{"compound": "NbS2", "system": "two-dimensional crystal, +2% uniaxial strain in its plane, at right angles to a shortest lattice vector, other dimensions held", "method": "WC", "lowest zone-centre optic mode frequency (negative when imaginary) [cm⁻¹]": 205.7}
{"compound": "KRbCa2AsSb", "space_group": "P4mm", "method": "r²SCAN", "lowest zone-centre optic mode frequency (negative when imaginary) [cm⁻¹]": 44.49, "average ε∞": 5.357, "mean long-wavelength refractive index": 2.315}
{"compound": "Sc3Ni2Hg", "space_group": "P4/mmm, No. 123", "method": "HSE06", "lowest zone-centre optic mode frequency (negative when imaginary) [cm⁻¹]": 66.54}
{"compound": "GdTaO4", "space_group": "P2/c, No. 13", "system": "-1% biaxial strain in the (001) plane", "method": "r²SCAN", "lowest zone-centre optic mode frequency (negative when imaginary) [cm⁻¹]": 109.5}
{"compound": "Al4AsS3", "space_group": "I4/mmm", "system": "+1.2% uniaxial strain along [001]", "method": "HSEsol", "lowest zone-centre optic mode frequency (negative when imaginary) [cm⁻¹]": 54.84}
{"compound": "Si", "space_group": "Ia-3, No. 206", "system": "+1.5% uniaxial strain along [001]", "method": "r²SCAN", "lowest zone-centre optic mode frequency (negative when imaginary) [cm⁻¹]": 174.8}
{"compound": "In4AlP3Sb2", "space_group": "Imm2, No. 44", "system": "at 8 GPa", "method": "HSE06", "lowest zone-centre optic mode frequency (negative when imaginary) [cm⁻¹]": 19.32}
{"compound": "ordered MgS0.25Te0.75", "space_group": "R3m, No. 160", "method": "PET-OMAD-S (machine-learned potential)", "lowest zone-centre optic mode frequency (negative when imaginary) [cm⁻¹]": 28.51}
{"compound": "orthorhombic Cd2SnO4", "system": "+2.4% biaxial strain in the (100) plane, other dimensions held", "method": "r²SCAN", "lowest zone-centre optic mode frequency (negative when imaginary) [cm⁻¹]": 68.02}
{"compound": "NaRa2O6Br", "space_group": "Fm-3m, No. 225", "system": "-1.5% biaxial strain in the (001) plane, other dimensions held", "method": "HSE06", "lowest zone-centre optic mode frequency (negative when imaginary) [cm⁻¹]": 94.29}
{"compound": "BaBiO2I", "space_group": "I4mm", "method": "r2SCAN+D4", "lowest zone-centre optic mode frequency (negative when imaginary) [cm⁻¹]": 55.69, "average ε∞": 5.148, "mean long-wavelength refractive index": 2.269, "ne − no": -0.234}
{"compound": "Si3Sb4", "space_group": "P63/m", "method": "HSE06", "lowest zone-centre optic mode frequency (negative when imaginary) [cm⁻¹]": -135.8}
{"compound": "hexagonal delafossite YCuO2", "method": "r2SCAN+D3(BJ)-ATM", "lowest zone-centre optic mode frequency (negative when imaginary) [cm⁻¹]": 37.15, "average ε∞": 4.651, "mean long-wavelength refractive index": 2.157, "ne − no": -0.158}
{"compound": "CoPt3", "space_group": "C2/m, No. 12", "method": "HSE12s", "lowest zone-centre optic mode frequency (negative when imaginary) [cm⁻¹]": 85.62}
{"compound": "ordered Mg0.75Cd0.25Te", "space_group": "P-43m, No. 215", "system": "at 2 GPa", "method": "PBEsol", "lowest zone-centre optic mode frequency (negative when imaginary) [cm⁻¹]": 34.05, "average lattice thermal conductivity at room temperature [W/(m·K)]": 3.355, "mean κ_lat of the monoisotopic crystal at room temperature [W/(m·K)]": 3.400}
{"compound": "CaAl2SiSn", "space_group": "P3m1, No. 156", "method": "PET-OMAD-S (machine-learned potential)", "lowest zone-centre optic mode frequency (negative when imaginary) [cm⁻¹]": 76.19}